First-principles data

triclinic La2W2O9 | hybrid DFT (HSE06) | volume of the conventional unit cell (Z = 2) 352.6 Å³
sinoite (disilicon dinitride oxide) | PET-OMat-S (machine-learned potential) | unit cell volume (Z = 4) 243.1 Å³
Ag2SnBiTe4 in Cmmm | PET-MAD-S 1.6 (machine-learned potential) | volume of the unit cell 468.2 Å³ | number of formula units Z 2 | volume per atom 29.26 Å³
As8 Ba8 Ca1 F8 Zn7 in I-4m2 | r2SCANh | unit cell volume 1413 Å³ | number of atoms in the cell 64
CH6GeI3N3 in P21/c | r2SCAN+rVV10 | unit-cell volume 1012 Å³ | number of atoms in the cell 56 | volume per atom 18.07 Å³
As2 Br1 La3 O7 in P4_2/mnm | DFT (r2SCAN) | unit-cell volume 959.4 Å³ | number of atoms in the cell 52 | volume per atom 18.45 Å³
heterosite iron(III) phosphate | r2SCAN+U | unit-cell volume (Z = 4) 265.7 Å³
Ag3 Cd2 In13 Ni6 in Amm2 | DFT (r2SCAN) | cell volume V 935.0 Å³ | number of formula units Z 2
Sr4Ru2CoNiSi4 in P1 | DFT (r2SCAN) | volume of the unit cell 579.9 Å³ | number of formula units Z 2 | volume per atom 24.16 Å³
Al6 Ta1 Ti1 in Cmmm | EAM (force field) | volume of the unit cell (Z = 2) 268.4 Å³
monoclinic KO3Cl in P21/m | DFT (r2SCAN) | cell volume 168.7 Å³ | number of atoms in the cell 10
Hf15 O32 W1 in Cm | DFT (r2SCAN) | volume of the unit cell 953.3 Å³ | number of formula units Z 2 | volume per atom 9.930 Å³
barium hafnium sulfide (BaHfS3) in Pm-3m | DFT (PBE) | unit cell volume 125.2 Å³ | number of atoms in the cell 5 | volume per atom 25.05 Å³
Mg1 Sb2 Sn1 in Ima2 | PET-OMat-S (machine-learned potential) | conventional cell volume 441.9 Å³ | number of atoms in the cell 16
Al2 Ga1 In1 P4 in P-4m2 | DFT (r2SCAN) | volume of the conventional unit cell 173.0 Å³ | number of formula units Z 1
Ge1 O4 Si1 in C222_1 | DFT (PBE) | unit cell volume 367.2 Å³ | number of formula units Z 4
O6 S1 Sn3 in P2_1/m | DFT (LDA) | cell volume 292.3 Å³ | number of atoms in the cell 20
C1 N3 Nb3 W1 in P3m1 | DFT (PBEsol) | unit cell volume (8 atoms) 84.68 Å³ | volume per atom 10.59 Å³
calcium pyroantimonate (Ca2Sb2O7) in Imma | DFT (r2SCAN) | unit cell volume 559.7 Å³ | number of atoms in the cell 44
Ge3Si in P-4m2 | DFT (r2SCAN) | unit cell volume (4 atoms) 88.13 Å³
P2 Po1 Ra2 S5 in P-1 | r2SCAN+rVV10 | unit cell volume (20 atoms) 569.0 Å³ | volume per atom 28.45 Å³
Au2 Cl1 F3 in C2 | r2SCAN+D3(BJ) | unit cell volume (12 atoms) 205.3 Å³ | volume per atom 17.11 Å³
Li8 O6 Rh1 in P6_3cm | DFT (PBE) | unit cell volume 293.1 Å³ | number of atoms in the cell 30
Mn1 Zn2 in I4/mmm | DFT (r2SCAN) | conventional cell volume 85.26 Å³ | number of formula units Z 2 | volume per atom 14.21 Å³
Pt10AlGaAs2 in I4/mmm | DFT (r2SCAN) | unit cell volume (28 atoms) 439.2 Å³
bixbyite-type Zr2ON2 in Ibca | r2SCANh | volume of the conventional unit cell (Z = 16) 1037 Å³
AuSbSn2 in P-3m1 | PET-OMat-S (machine-learned potential) | conventional cell volume 110.4 Å³ | number of formula units Z 1
Al3 Co2 Ir1 in Cmmm | PET-OMat-S (machine-learned potential) | volume of the unit cell (12 atoms) 148.8 Å³
chalcopyrite copper indium disulfide in I-42d | DFT (PBE) | cell volume 349.8 Å³ | number of atoms in the cell 16
potassium bisulfide (KHS) in P2_1/m | HSE12 | unit cell volume (6 atoms) 141.7 Å³ | volume per atom 23.62 Å³
Ag1 Ca1 In2 in R3m | WC | unit-cell volume (hexagonal axes) 305.2 Å³ | number of atoms in the cell 12
As1 Au2 La1 Sb1 in P4/nmm | PET-OMat-S (machine-learned potential) | unit cell volume (10 atoms) 240.4 Å³ | volume per atom 24.04 Å³